Calculated properties

| Crystal | Symmetry | Theory | Bulk modulus B [GPa] |
|---|---|---|---|
| La4FeOS6 | Cm | r2SCAN | 69 |
| BaCu2O4 | I41/a | PET-OMat-S (machine-learned potential) | 103 |
| NiSnBi | R-3m | r2SCAN+rVV10 | 57 |
| Sr2CaLaIr | P4/mmm | PET-MAD-S 1.6 (machine-learned potential) | 32 |
| ordered Sr1.5Ca1.5Ru2O7 | P1 | r2SCAN | 162 |
| Fe2TaSi | Fm-3m | r2SCAN | 222 |
| Hf2ZrB6 | P6/mmm | r2SCAN | 252 |
| C8H5NO6 | C2/c | r2SCAN+rVV10 | 17 |